Within SevenNet-0 (machine-learned potential), monoclinic Ba2Bi2O2Te3 [C2/m, no. 12] is found to have a cell volume V (Z = 2) of 565.6 Å³ and a volume per atom of 31.42 Å³.
Within rVV10, trigonal Ge2SbAlTe5 [P3m1, no. 156] is found to have a unit cell volume (Z = 1) of 267.9 Å³.